Calculated properties

1. demicheleite-(Cl) (BiSCl) (Pnma), on the r2SCAN+rVV10 structure: QSGW with the vertex calculated band gap 2.97 eV [lab value: band gap = 1.89 eV (SbSI type)]
2. Fm-3m LiH(100) on Fd-3m Ge(100): r2SCAN+rVV10 with HSE06 band edges valence offset (film less substrate) -2.79 eV, conduction offset (film less substrate) 0.504 eV
3. HfZrTiTe5S (No. 1): HSEsol+SOC calculated band gap 0.00 eV
4. ReRu3Si4 (No. 229): r²SCAN magnetic moment 0.00 μB/atom